Simulation summary

- monoclinic FeSiB [#12]: a search for other structures (r²SCAN, from learned potentials' guesses) relative energy of the lowest competing CSP structure (this crystal = 0) -16 meV/atom